First-principles data

## Y3Rh8Pt [R-3m]
DFT-r2SCAN results
elastic constant C11: 295 GPa
elastic constant C12: 142 GPa
elastic constant C13: 114 GPa
elastic constant C33: 309 GPa
elastic constant C44: 49.1 GPa
elastic constant C14: 15.8 GPa

## GaTb3O6 [#36]
DFT-r2SCAN results
elastic constant C44: 61.1 GPa
elastic constant C55: 53.2 GPa
elastic constant C66: 52.3 GPa

## Si2ON2 [#36]
DFT-r2SCAN results
elastic constant C11: 324 GPa
elastic constant C12: 79.1 GPa
elastic constant C13: 51.5 GPa
elastic constant C22: 247 GPa
elastic constant C23: 30.9 GPa
elastic constant C33: 338 GPa

## CaSnP2O8 [#15]
DFT-r2SCAN results
elastic constant C11: 97.4 GPa
elastic constant C12: 40.0 GPa
elastic constant C13: 35.7 GPa
elastic constant C22: 207 GPa
elastic constant C23: 76.1 GPa
elastic constant C33: 149 GPa

## Zr2Pd4Pt3 [C2/m]
DFT-r2SCAN results
elastic constant C46: 8.8 GPa

## ZnLaC [#12]
DFT-r2SCAN results
elastic constant C44: 29.7 GPa
elastic constant C55: 33.6 GPa
elastic constant C66: 4.8 GPa
elastic constant C15: 6.6 GPa
elastic constant C25: 2.0 GPa
elastic constant C35: 4.8 GPa

## Zr2TaMn [P4mm]
DFT-r2SCAN results
elastic constant C11: 262 GPa
elastic constant C12: 76.3 GPa
elastic constant C13: 100 GPa
elastic constant C33: 154 GPa
elastic constant C44: 54.0 GPa
elastic constant C66: 44.6 GPa

## C10H13BiCl2O2 [#2]
r²SCAN+rVV10 results
elastic constant C45: -0.5 GPa
elastic constant C46: 0.1 GPa
elastic constant C56: 0.5 GPa

## Zn8Rh3 [#12]
DFT-r2SCAN results
elastic constant C11: 201 GPa
elastic constant C12: 136 GPa
elastic constant C13: 109 GPa
elastic constant C22: 176 GPa
elastic constant C23: 147 GPa
elastic constant C33: 195 GPa

## AgCu2GeF8 [P-1]
DFT-r2SCAN results
elastic constant C11: 55.3 GPa
elastic constant C12: 23.9 GPa
elastic constant C13: 28.6 GPa
elastic constant C22: 68.5 GPa
elastic constant C23: 35.7 GPa
elastic constant C33: 94.7 GPa

## InAgLa [#44]
DFT-r2SCAN results
elastic constant C44: 21.5 GPa
elastic constant C55: 37.7 GPa
elastic constant C66: 17.9 GPa

## LaRhPdSbAs [P4/nmm]
DFT-r2SCAN results
elastic constant C11: 187 GPa
elastic constant C12: 79.1 GPa
elastic constant C13: 92.9 GPa
elastic constant C33: 183 GPa
elastic constant C44: 38.7 GPa
elastic constant C66: 37.5 GPa

## Pd2SrBaAs2 [#164]
r²SCAN+rVV10 results
elastic constant C11: 135 GPa
elastic constant C12: 79.0 GPa
elastic constant C13: 36.9 GPa
elastic constant C33: 92.5 GPa
elastic constant C44: 29.4 GPa
elastic constant C14: 3.4 GPa

## Sc5As4P [#87]
DFT-r2SCAN results
elastic constant C16: 17.0 GPa

## Ga4Co8Fe3Mn [#166]
DFT-r2SCAN results
elastic constant C11: 371 GPa
elastic constant C12: 128 GPa
elastic constant C13: 94.6 GPa
elastic constant C33: 406 GPa
elastic constant C44: 88.9 GPa
elastic constant C14: 44.5 GPa

## Al4IrNiY2 [#38]
DFT-r2SCAN results
elastic constant C11: 168 GPa
elastic constant C12: 91.1 GPa
elastic constant C13: 56.9 GPa
elastic constant C22: 188 GPa
elastic constant C23: 67.2 GPa
elastic constant C33: 139 GPa

## AgCuPtO4 [C2/m]
DFT-r2SCAN results
elastic constant C46: 12.9 GPa

## GaRh2Mg8 [#12]
DFT-r2SCAN results
elastic constant C44: 38.9 GPa
elastic constant C55: 15.3 GPa
elastic constant C66: 45.1 GPa
elastic constant C15: -18.1 GPa
elastic constant C25: 6.6 GPa
elastic constant C35: 4.6 GPa

## CrSc6O12 [#148]
DFT-r2SCAN results
elastic constant C15: 31.4 GPa

## Nb2Cs5S4Br9 [#71]
r²SCAN+rVV10 results
elastic constant C11: 30.3 GPa
elastic constant C12: 8.3 GPa
elastic constant C13: 6.2 GPa
elastic constant C22: 29.7 GPa
elastic constant C23: 14.5 GPa
elastic constant C33: 26.4 GPa

## Ni2AsTe2 [P63/mmc]
r²SCAN+rVV10 results
elastic constant C11: 114 GPa
elastic constant C12: 72.4 GPa
elastic constant C13: 35.2 GPa
elastic constant C33: 26.4 GPa
elastic constant C44: 13.3 GPa

## GaSe2 [#2]
r²SCAN+rVV10 results
elastic constant C44: 16.7 GPa
elastic constant C55: 11.1 GPa
elastic constant C66: 12.5 GPa
elastic constant C14: 0.6 GPa
elastic constant C15: 4.9 GPa
elastic constant C16: 2.0 GPa

## NiCoTa4 [#97]
DFT-r2SCAN results
elastic constant C11: 346 GPa
elastic constant C12: 213 GPa
elastic constant C13: 147 GPa
elastic constant C33: 406 GPa
elastic constant C44: 88.7 GPa
elastic constant C66: 45.1 GPa

## FeOTe [#51]
r²SCAN+rVV10 results
elastic constant C44: 37.3 GPa
elastic constant C55: 107 GPa
elastic constant C66: 29.4 GPa

## ZnCdMg2S4 [#121]
DFT-r2SCAN results
elastic constant C11: 82.8 GPa
elastic constant C12: 56.3 GPa
elastic constant C13: 55.5 GPa
elastic constant C33: 78.6 GPa
elastic constant C44: 33.1 GPa
elastic constant C66: 33.5 GPa

## Sn2NiMg2 [#12]
DFT-r2SCAN results
elastic constant C46: -0.4 GPa

## Zn3CaGe2 [#12]
DFT-r2SCAN results
elastic constant C46: -2.3 GPa

## Pd2KF5 [#62]
DFT-r2SCAN results
elastic constant C44: 25.4 GPa
elastic constant C55: 7.0 GPa
elastic constant C66: 11.0 GPa

## ScBaBS4 [#11]
DFT-r2SCAN results
remark: elastically unstable
elastic constant C46: -2.1 GPa

## Ca3Ge2As4 [#14]
DFT-r2SCAN results
elastic constant C11: 91.5 GPa
elastic constant C12: 25.2 GPa
elastic constant C13: 32.5 GPa
elastic constant C22: 92.7 GPa
elastic constant C23: 32.2 GPa
elastic constant C33: 96.9 GPa

## BiMg2O6P [#63]
DFT-r2SCAN results
elastic constant C44: 32.1 GPa
elastic constant C55: 54.6 GPa
elastic constant C66: 32.2 GPa

## V2MnTe4 [#12]
DFT-r2SCAN results
elastic constant C44: 34.9 GPa
elastic constant C55: 27.6 GPa
elastic constant C66: 18.7 GPa
elastic constant C15: -11.9 GPa
elastic constant C25: 6.2 GPa
elastic constant C35: 0.3 GPa